LDA gives Zr5Ta [P-62m] a cell volume (6 atoms) of 125.7 Å³.
PET-OMat-S (machine-learned potential) gives TaWCN [P3m1] a cell volume of 43.32 Å³ and a number of atoms in the cell of 4.
TM predicts that Hf2MoC2N [Imm2] has a cell volume (Z = 2) of 136.8 Å³.
TPSS predicts that WO3 (tungsten(VI) oxide) [P2_1/c] (remark: doubtful) has a cell volume (Z = 4) of 228.4 Å³.
r²SCAN gives Ni2O3 [R-3c] a cell volume (hexagonal axes, Z = 6) of 267.0 Å³.
r²SCAN+D3(BJ)-ATM predicts that Li4OI2 [I4/mmm] has a cell volume (14 atoms) of 255.0 Å³.
r²SCAN+rVV10 gives Cs2MoS4 [Pnma] a cell volume of 915.9 Å³ and a number of atoms in the cell of 28.
r²SCAN+rVV10 gives ZnSbCl7 [P-1] a cell volume (18 atoms) of 453.6 Å³.
GGA-PBEsol predicts that CaMg4Sc [R3m] has a cell volume (hexagonal axes, Z = 3) of 451.2 Å³ and a volume per atom of 25.07 Å³.
HSE gives RhSn10Ge4SbO32 [F222] a cell volume of 2152 Å³ and a number of atoms in the cell of 192.
PET-OMat-S (machine-learned potential) predicts that TaNb4C5 [R-3m] has a cell volume (hexagonal axes) of 341.7 Å³ and a number of atoms in the cell of 30.
r²SCAN+rVV10 predicts that CdHg4Se3Te2 [Cm] has a cell volume of 622.4 Å³ and a number of atoms in the cell of 20.
PET-OMat-S (machine-learned potential) gives HfVO4 [Cmmm] a cell volume of 138.4 Å³ and a number of atoms in the cell of 12.
PET-OMAD-S+D3(BJ) (machine-learned potential) predicts that Sc2GaN3 [C2/m] has a cell volume (Z = 4) of 248.6 Å³.
GGA-PBEsol gives CoCu3 [P4/nmm] a cell volume of 88.88 Å³ and a number of formula units Z of 2.
PW91 predicts that zinc-blende ZnS [F-43m] has a cell volume of 163.8 Å³ and a number of atoms in the cell of 8.